DFT results

Q: What does r2SCAN+rVV10 give for HfIr$_{3}$(100)/Hg$_{2}$GeSe$_{4}$(001) (remark: this method failed a lab check: work of separation)?
A: The ideal work of separation is 3.03 J/m^2.

Task: estimate the r2SCAN+rVV10 result for Pb(110)/TeO$_{3}$(01-12) (remark: this method failed a lab check: work of separation).
Answer: ideal work of separation 2.52 J/m^2

Task: estimate the r2SCAN+rVV10 result for CoSi$_{2}$(110)/PtSi(101).
Answer: ideal work of separation 3.26 J/m^2, shortest interatomic distance across the interface 2.25 angstrom and work function of CoSi$_{2}$ minus that of PtSi -0.09 eV

Q: What does r2SCAN+rVV10 give for tetragonal MoO$_{2}$(100)/SrSi$_{6}$N$_{8}$(010) (remark: this method failed a lab check: work of separation)?
A: The ideal work of separation is 3.06 J/m^2.

Task: estimate the r2SCAN+rVV10 result for Zr(10-10)/YVO$_{4}$(110) (remark: this method failed a lab check: work of separation).
Answer: ideal work of separation 3.22 J/m^2

Q: What does r2SCAN+rVV10 give for Bi$_{3}$Se$_{4}$(0001)/PdCu$_{3}$(111)?
A: The ideal work of separation is 1.51 J/m^2, the shortest interatomic distance across the interface is 2.36 angstrom and the work function of Bi$_{3}$Se$_{4}$ minus that of PdCu$_{3}$ is 0.117 eV.

Task: estimate the r2SCAN+rVV10 result for F-43m ErNiSb(110) on Pnma Sb2S3(100).
Answer: ideal work of separation 1.39 J/m^2, shortest interatomic distance across the interface 2.16 angstrom and interfacial dipole -0.99 eV

Task: estimate the r2SCAN+rVV10 result for CoAl(110)/Hf-terminated HfB$_{2}$(0001).
Answer: ideal work of separation 4.66 J/m^2, work of adhesion W$_{ad}$ (at most 2γ_metal) 4.66 J/m^2, Young's contact angle 42 ° and interfacial spacing d 2.38 angstrom

Q: What does r2SCAN+rVV10 give for Pm-3m ScPt(110) on Cmcm Ta3N5(001) (remark: this method failed a lab check: work of separation)?
A: The ideal work of separation is 2.77 J/m^2.

Q: What does r2SCAN+rVV10 give for Cr(110)/Nb$_{2}$C(01−12)?
A: The ideal work of separation is 3.70 J/m^2, the work of adhesion W$_{ad}$ (at most 2γ_metal) is 3.70 J/m^2, the Young's contact angle is 80 ° and the interfacial spacing d is 1.95 angstrom.

Task: estimate the r2SCAN+rVV10 result for Fm-3m PrH2(111) on Cm ScAl3N4(010) [wurtzite (11-20)] (remark: this method failed a lab check: work of separation).
Answer: ideal work of separation 1.37 J/m^2

Task: estimate the r2SCAN+rVV10 result for Si$_{2}$CN$_{4}$(100)/SnTe(100).
Answer: ideal work of separation 0.707 J/m^2, shortest interatomic distance across the interface 2.14 angstrom and interfacial dipole 1.11 eV